Simulation summary

L12 TaRh3; r2SCAN meta-GGA; EPC constant λ: 0.237; electron mean free path at 300 K: 13.87 nm
La2Al3Ga in Pmm2; DFT (PBEsol); EPC constant λ: 0.470; electron mean free path at 300 K: 4.546 nm